Computed values

## GaNiRuV (space group F-43m)
r2SCAN meta-GGA results
number of electrons in occupied 4s states per Ga atom: 1.2
centroid of the occupied Ga 4s PDOS (E_F = 0): -7.89 eV
number of electrons in occupied 4p states per Ga atom: 2.6
centroid of the occupied Ga 4p PDOS (E_F = 0): -3.98 eV

## As4Cu2Mg2Sr3 (space group P-3m1), carbon dopant on an arsenic site (C_{As}), site 2d at 1/3 2/3 0.61, in the growth that favours it most
r2SCAN with HSE06 band edges results
E_form at the VBM (q = 0): 2.65 eV
E_form at the VBM (q = -1): 2.67 eV

## Ag3Ba4Ir (space group Pm)
r2SCAN meta-GGA results
number of electrons in occupied 5p states per Ba atom: 6.0
centroid of the occupied Ba 5p PDOS (E_F = 0): -14.13 eV
number of electrons in occupied 5d states per Ir atom: 8.8
centroid of the occupied Ir 5d PDOS (E_F = 0): -1.48 eV
number of electrons in occupied 4d states per Ag atom: 9.9
centroid of the occupied Ag 4d PDOS (E_F = 0): -5.00 eV

## InAl2CrS6 (space group C2/c), at 600 K
r2SCAN meta-GGA results
lattice contribution to the thermal conductivity parallel to a: 1.9 W/m-K
b-direction phonon thermal conductivity k_ph: 2.0 W/m-K
c-axis phonon thermal conductivity k_ph: 2.4 W/m-K

## C9H4S4 (space group C2/c)
r2SCAN+rVV10 results
average volume per atom: 13.3 Å³/atom

## AuCu2Mg2Sc2Zn (space group P-4m2)
r2SCAN meta-GGA results
avg. Im ε_inter for λ from 800 to 2500 nm: 36

## Ga4Al2BAs7 (space group R3m)
r2SCAN meta-GGA results
average volume per atom: 21.5 Å³/atom

## baddeleyite-type HfO2, silicon–nitrogen defect pair (Si_{Hf}–N_{i})
HSE06 hybrid DFT results
transition level (+/-) above E_v: 2.64 eV
transition level (+/-) below E_c: 3.05 eV

## O3TiZn (space group Cmc21), +1.5% uniaxial strain along [010]
r2SCAN meta-GGA results
remark: without LO-TO splitting
highest optical phonon frequency at Γ: 771 1/cm

## Al3Cu4W (1 1 0) surface (space group P4/mmm), 5.8 Å film
HSEsol results
remark: doubtful: it includes the strain energy of another functional's geometry
surface energy per unit area: 1.59 J m-2

## Fe4Mg3O24V6 (space group P-1)
r2SCAN+U results
first-neighbor distance r(V–O): 1.63 Å
first-neighbor distance r(Fe–O): 1.89 Å
first-neighbor distance r(Mg–O): 2.01 Å

## B5Ir3Ta2 (space group Imm2)
r2SCAN meta-GGA results
mean Bader charge on tantalum atoms: 1.64 e
mean Bader charge on iridium atoms: -0.62 e
mean Bader charge on boron atoms: -0.29 e

## Fe6Ge6Y (space group Cmcm)
r2SCAN meta-GGA results
volume scaling exponent of the magnetic moment: 0.85
inverse volume compressibility: 127 GPa

## Bi2BrO4Y (space group P4/mmm), at 300 K
r2SCAN meta-GGA results
lattice component of thermal conductivity (κ_l): 7.4 W/m-K
lattice contribution to thermal conductivity in the isotopically pure limit: 7.4 W/m-K
lattice contribution to the thermal conductivity with 100 nm grains: 5.3 W/m-K
lattice thermal diffusivity: 3.6 mm²/s
C_V/V: 2.04 MJ/(m³ K)
mode-heat-capacity-weighted average anharmonic linewidth as a percentage of frequency: 2.6

## rutile NbO2 (space group P42/mnm)
r2SCAN meta-GGA results
elastic modulus: 268 GPa

## Cl6CuMnTl (space group C2)
r2SCAN+U+rVV10 results
Cu magnetic moment: 0.59 Bohr magnetons
Mn magnetic moment: 3.80 Bohr magnetons